Computed values

r²SCAN run on Ag2HgGeTeS3 (Cm) finished: average electronic permittivity εel = 9.00, ⟨ε_static⟩ = 15.0, mean polar optical phonon energy = 16 meV, ⟨ħω_ph⟩ = 19 meV
r²SCAN run on orthorhombic ordered Rb₀.₅Li₀.₅BH₄ (Cmc2₁, #36) finished: average electronic permittivity εel = 2.44